Ba1 In1 Rh1 Zn2 (P4/mmm) / r2SCAN / E_hull 73 meV atom⁻¹ / cohesive energy per atom 2.98 eV per atom / electronic DOS g(E_F) 0.48 per eV per atom / unrenormalised electronic heat capacity coefficient 5.65 mJ/(mol K²) / density 6.54 g cm⁻³
Mg5 Sn1 Zn1 (P4/mmm) / r2SCAN / E_hull 56 meV atom⁻¹ / cohesive energy per atom 1.99 eV per atom / electronic DOS g(E_F) 0.33 per eV per atom / unrenormalised electronic heat capacity coefficient 5.46 mJ/(mol K²) / density 3.34 g cm⁻³ / formation energy with SOC -0.091 eV per atom
Ba2SrSi6 (R-3) / r2SCAN / orientation-averaged linear thermal expansion coefficient α_L(300 K) 10.28 ppm/°C / Grüneisen parameter at room temperature 1.109 / heat capacity at constant pressure (300 K) 207.18 J/(mol K) / absolute entropy at 298.15 K 273.06 J/(mol K)
Sc6As2Se3S (C2/m) / r2SCAN / E_hull 21 meV atom⁻¹ / cohesive energy per atom 5.20 eV per atom / electronic DOS g(E_F) 0.42 per eV per atom / unrenormalised electronic heat capacity coefficient 11.9 mJ/(mol K²) / density 4.76 g cm⁻³
Cu2PdSnSe4 (I-42m) / r2SCAN / E_hull 97 meV atom⁻¹ / cohesive energy per atom 3.43 eV per atom / electronic DOS g(E_F) 0.69 per eV per atom / unrenormalised electronic heat capacity coefficient 12.96 mJ/(mol K²) / density 6.02 g cm⁻³ / formation energy with SOC -0.270 eV per atom
Au1 Co1 Hf4 P2 (Pm) / r2SCAN / E_hull 89 meV atom⁻¹ / cohesive energy per atom 5.95 eV per atom / electronic DOS g(E_F) 0.38 per eV per atom / unrenormalised electronic heat capacity coefficient 7.20 mJ/(mol K²) / density 12.45 g cm⁻³ / formation energy with SOC -0.917 eV per atom
YCu3Ni4O12 (Im-3) / r2SCAN+U / E_hull 12 meV atom⁻¹ / electronic DOS g(E_F) 0.16 per eV per atom / unrenormalised electronic heat capacity coefficient 7.4 mJ/(mol K²) / density 6.32 g cm⁻³
In1 La3 Mg2 Pt3 (Amm2) / r2SCAN / E_hull 0.0 meV atom⁻¹ / cohesive energy per atom 4.86 eV per atom / electronic DOS g(E_F) 0.67 per eV per atom / unrenormalised electronic heat capacity coefficient 14.22 mJ/(mol K²) / density 9.06 g cm⁻³ / formation energy with SOC -0.991 eV per atom